DFT results

When NdPdP in P63/mmc is calculated with r2SCAN, the resistivity ρ at 300 K is 44 uOhm cm. We ran PET-MAD-S 1.6 (machine-learned potential) on tetragonal CdSnZn2Te4 in I-4, #82 ((001) biaxial strain, ε = +0.75%) and found that its ΔE vs. the undeformed cell is 0.353 meV atom⁻¹ and its average in-plane stress (σxx + σyy)/2 (tensile > 0) is 0.226 GPa. When a ZrNBr/PtTeS van der Waals heterostructure is calculated with r2SCAN+rVV10 with HSE06 band edges, the ΔEc (ZrNBr relative to PtTeS) is 0.833 eV. When substitutional In on the Sn site in monoclinic SrSn2Cl6·5H2O in C2/c, #15 is calculated with HSE06, the trap level Et − Ev (1+/1−) is 2.22 eV and the trap depth Ec − Et (1+/1−) is 2.60 eV. We ran r2SCAN on SrNi2S4 in P21/m and found that its ⟨V_Bader⟩(Sr) is 18.8 Å3, its ⟨V_Bader⟩(Ni) is 13.3 Å3 and its ⟨V_Bader⟩(S) is 22.2 Å3. When Cu2AuGa in I-4m2 is calculated with r2SCAN, the ⟨V_Bader⟩(Cu) is 11.8 Å3, the ⟨V_Bader⟩(Au) is 19.0 Å3 and the ⟨V_Bader⟩(Ga) is 12.7 Å3. We ran HSE06 on substitutional O on the As site in gallium(III) arsenide (GaAs) (remark: the host may rearrange around O_As(-1)) and found that its metastable trap level Et − Ev (0/1−) is 0.90 eV and its metastable trap depth Ec − Et (0/1−) is 0.44 eV. When NbS in I41md is calculated with r2SCAN, the resistivity ρ at 300 K is 36 uOhm cm. We ran r2SCAN+rVV10 on orthorhombic Tl3Pu2O7 in Cmmm, #65 and found that its magnitude of the Pu spin magnetic moment with spin-orbit coupling is 2.15 Bohr magnetons. We ran r2SCAN on tetragonal thorium nitride chloride (ThNCl) in P4/nmm, #129 and found that its G is 45 GPa and its elastic modulus (E) is 115 GPa. We ran revPBE on layered perovskite neodymium dititanate and found that its optical dielectric constant is 5.32. We ran r2SCAN+rVV10 shifted to the HSE06 gap on monoclinic C14H13NOS in P21, #4 and found that its n(0) is 1.80, its optical dielectric constant is 3.25, its refractive index n (λ = 589 nm) is 1.84, its Δn(λ → ∞) is 0.077, its birefringence at 589 nm is 0.085 and its Abbe number Vd is 28. We ran r2SCAN on cubic Ba2LuIrO6 in Fm-3m, #225 and found that its bandgap calculated with spin–orbit coupling (SOC) is 0.00 eV. When monoclinic NiW2O7 in C2/m, #12 is calculated with r2SCAN+U+rVV10, the calculated band gap is 2.2 eV. When tetragonal Pb3Sn2Se5 in I4/mmm, #139 ((001) biaxial strain, ε = +0.5%) is calculated with HSE06, the calculated lowest direct bandgap is 0.180 eV. We ran r2SCAN on rhombohedral GaGe2Si4As in R3m, #160 and found that its mass density is 3.90 g/cm^3, its decomposition energy ΔEd (compound minus competing phases) is 34 meV atom⁻¹ and its cohesion energy is 4.10 eV per atom. We ran r2SCAN on an orthorhombic ErNiGa(1 0 0) slab in Pnma, #62 (Er-terminated, with Ga beneath) and found that its displacement of surface erbium atoms away from the middle of the slab is -0.25 Å. We ran r2SCAN+rVV10 on rhombohedral Rb3Bi3SnS8 in R-3m, #166 and found that its electron effective mass is 0.54 m_e. Experiment gives Al2Si2O7 (high-pressure phase) a refractive index of 1.757 (at 589 nm, mean index, synthesised above about 100 kbar, possible OH content). When Al2Si2O7 in C2/m is calculated with PBEsol, the minimum optical phonon frequency ω_min at the Γ point (imaginary modes negative) is 13.54 1/cm, the ⟨ε∞⟩ is 3.087 and the long-wavelength index of refraction (isotropic average) is 1.757. We ran r2SCAN on CaFeN2 in I-42d and found that its mass density is 4.16 g/cm^3, its decomposition energy ΔEd (compound minus competing phases) is 118 meV atom⁻¹ and its cohesion energy is 4.63 eV per atom. We ran r2SCAN on the (110) surface of YRu2SiC in Cmcm and found that its surface energy σ is 2.2 J/m². When an O vacancy defect in hafnon (hafnium orthosilicate) is calculated with r2SCAN with HSE06 band edges (remark: further charges may be stable), the ZPL (e⁻ capture at q = +1) is 4.18 eV, the dFC (electron capture, initial charge state +1) is 1.41 eV, the average vibrational quantum for electron capture by a centre of charge +1 is 69 meV, the lower limit on the Huang–Rhys factor for electron capture by a center of charge +1 is 20.4, the classical barrier for electron capture by multiphonon emission at a center of charge +1 is 1.35 eV and the emission maximum assuming radiative electron capture by a center of charge +1 is 2.77 eV. When trigonal MgMnTeO6 in P312, #149 (300 K) is calculated with r2SCAN+U, the median group speed of heat-carrying modes in the direction of best heat conduction is 3.1 km/s and the median relaxation time of heat-carrying phonons along the highest-κ direction is 11 ps. When rhombohedral SrMgSeTe in R3m, #160 is calculated with PBEsol, the minimum optical phonon frequency ω_min at the Γ point (imaginary modes negative) is 89.50 1/cm, the ⟨ε∞⟩ is 6.881 and the long-wavelength index of refraction (isotropic average) is 2.623. We ran r2SCAN+rVV10 on tetragonal barium orthotellurate (Ba3TeO6) in I41/a, #88 and found that its atomic volume is 16 Å^3/atom. We ran r2SCAN+rVV10 on amorphous Si31.7Al4.7O49.6N14 (remark: a learned potential made the glass) and found that its harmonic specific heat at 100 K is 0.234 J/(g K), its harmonic specific heat at 150 K is 0.387 J/(g K), its harmonic specific heat at 200 K is 0.519 J/(g K), its harmonic specific heat at 250 K is 0.633 J/(g K), its harmonic specific heat at room temperature is 0.728 J/(g K) and its harmonic specific heat at 400 K is 0.873 J/(g K). We ran r2SCAN on cubic NiAlSi in F-43m, #216 and found that its atomic volume is 14 Å^3/atom. When Na2S2O7 in P-1 is calculated with r2SCAN shifted to the HSE06 gap, the direct absorption edge (α = 1 μm⁻¹) is 8.50 eV, the calculated absorption onset relative to the band gap is 1.11 eV, the direct absorption edge (α = 10 μm⁻¹) is 9.26 eV, the α at 589 nm (direct transitions only) is 0.00 per μm and the ideal solar conversion efficiency of a 0.5 micron thick PV cell without phonon-assisted absorption is 0.0 %. When BaOs2F12 in P-1 is calculated with HSE06, the calculated Eg (monolayer) is 3.76 eV. We ran a fit to the RPA's screening (on r2SCAN's bands) on triclinic Ag2CuPO4 in P1, #1 and found that its inverse screening radius is 1.41 Å⁻¹. We ran r2SCAN with HSE06 band edges on monoclinic SrCa5S6 in C2/m, #12 and found that its p-type pinning energy E_pin(p) − E_VBM is -0.39 eV and its EC − EF at the n-type dopability limit is -1.25 eV. When cubic FeC4PH12Br4 in F-43m, #216 is calculated with r2SCAN+rVV10, the molecular-field ordering temperature is 29 K, the Curie–Weiss temperature is -88 K, the magnon bandwidth W is 6.1 meV and the maximum magnon velocity v_max is 5.1 km/s.